With HSE06, we obtain for the (001) facet of C<sub>12</sub>H<sub>10</sub>N<sub>2</sub>O<sub>4</sub>SZn (space group C2/c) (H termination above C, from the bulk band edges) a valence band maximum below the vacuum level of 6.33 eV.